[r2SCAN+rVV10] Er2AsCl2 (#164), orbitals: As Cl Er (remark: 4f levels left out): IP of the freestanding monolayer = 3.63 eV, vacuum level difference across the freestanding monolayer = 0.00 eV, computed bulk-to-monolayer band-gap widening = 0.00 eV, layer exfoliation energy = 14.36 meV/Å^2, As s-orbital weight at E_F in the free-standing layer = 0.00 %